Calculated properties

## RhSbS in P2_13
r2SCAN results
r2SCAN electron-phonon coupling constant λ at a doping of 0.05 holes per atom: 0.439
logarithmic average phonon frequency ω_log at 0.05 holes per atom in r2SCAN: 22.5 meV
superconducting critical temperature T_c at a hole doping of 0.05 per atom (anisotropic theory, r2SCAN): 1.7 K
r2SCAN T_c for p-type doping of 0.05 holes per atom: 1.6 K

## LiAlTe2 in I-42d
r2SCAN results
r2SCAN electron-phonon coupling constant λ at a doping of 0.05 holes per atom: 0.468
logarithmic average phonon frequency ω_log at 0.05 holes per atom in r2SCAN: 10.2 meV
superconducting critical temperature T_c at a hole doping of 0.05 per atom (anisotropic theory, r2SCAN): 0.8 K
r2SCAN T_c for p-type doping of 0.05 holes per atom: 0.8 K